## Cs2NaCrF5 (space group No. 139)
r2SCAN+U+rVV10 results
net moment: 0.00 μB/formula unit